Simulation summary

crystal & symmetry & case & theory & remark & calculated band gap [eV] \\
\hline
monoclinic HfS$_{6}$Tb$_{2}$Tl$_{2}$ & C2/m & - & hybrid DFT (HSE06) & 4f levels left out & 2.17 \\
tetragonal Ac$_{2}$NiO$_{4}$ & I4/mmm & - & hybrid DFT (HSE06) & - & 3.01 \\
trigonal As$_{2}$CaLi$_{2}$ & P$\bar{3}$m1 & constrained to the CaCu$_{2}$As$_{2}$ lattice & HSE12 & - & 0.00 \\
Rb2LiTiCl6 (rubidium lithium titanium chloride) & P-3m1 & - & SOGGA & - & 0.00 \\